Computed values

crystal & symmetry & method & result \\
\hline
AlB4V & #47 & DFT-PBE & unit-cell volume 48.51 Å³; number of formula units Z 1 \\
HfRu3B & Pm-3m & MACE-MPA-0 (machine-learned potential) & unit-cell volume 69.63 Å³; number of atoms in the cell 5; volume per atom 13.93 Å³ \\
AsCa2Ni3 & #166 & TM & unit-cell volume (hexagonal axes, 18 atoms) 280.2 Å³; volume per atom 15.57 Å³ \\
AgCuPd3Sr & #194 & DFT-PBEsol & unit-cell volume 217.5 Å³; number of atoms in the cell 12 \\
B2 HfRu & - & PBE+SOC & unit-cell volume (Z = 1) 34.09 Å³ \\
BaBeCl4 & #88 & DFT-r2SCAN & unit-cell volume (Z = 4) 615.1 Å³; volume per atom 25.63 Å³ \\
3C-silicon carbide & - & PET-OMat-S (machine-learned potential) & unit-cell volume 83.80 Å³; number of atoms in the cell 8 \\
AlAs2Ga & #115 & PET-OMAD-S (machine-learned potential) & unit-cell volume 182.6 Å³; number of formula units Z 2 \\
Hf2TaNbN2 & P4mm & MACE-MPA-0 (machine-learned potential) & unit-cell volume (6 atoms) 83.41 Å³ \\
Ir4Ni & Immm & MACE-MPA-0 (machine-learned potential) & unit-cell volume 138.3 Å³; number of atoms in the cell 10; volume per atom 13.83 Å³ \\
AlCuScSe2Te2 & #5 & DFT-r2SCAN & unit-cell volume (14 atoms) 391.5 Å³ \\
Zr3Fe8Al & R3m & DFT-r2SCAN & unit-cell volume (hexagonal axes, 36 atoms) 515.2 Å³ \\
cubic silicon diarsenide & - & vdW-DF-cx & unit-cell volume (Z = 4) 220.8 Å³; volume per atom 18.40 Å³ \\
C2InTi4Zn & #187 & DFT-r2SCAN & unit-cell volume 114.9 Å³; number of atoms in the cell 8 \\
Hf6Ge2N & P-31m & DFT-r2SCAN & unit-cell volume 176.5 Å³; number of atoms in the cell 9 \\
BrCl2Gd & #12 & r2SCAN+rVV10 & unit-cell volume (16 atoms) 517.0 Å³ \\
Ba3Hf2S4Se4Sr & #1 & WC & unit-cell volume 432.8 Å³; number of atoms in the cell 14 \\
LiAuO2 & Cmcm & DFT-r2SCAN & unit-cell volume (16 atoms) 200.8 Å³ \\
Fe2GeS4 & Fd-3m & DFT-PBEsol & unit-cell volume (Z = 8) 882.6 Å³; volume per atom 15.76 Å³ \\
tetragonal Fe2B & I4/mcm & DFT-r2SCAN & unit-cell volume 109.8 Å³; number of formula units Z 4 \\
Si2VZr & #47 & DFT (LDA) & unit-cell volume (4 atoms) 58.70 Å³ \\
AlO3Ti & #62 & DFT-r2SCAN & unit-cell volume (20 atoms) 179.0 Å³ \\
Ag2Ga2S3Te & #5 & DFT-r2SCAN & unit-cell volume 376.7 Å³; number of formula units Z 2 \\
Ag2MgSi2Sr & #164 & PET-OMAD-S (machine-learned potential) & unit-cell volume (6 atoms) 120.7 Å³ \\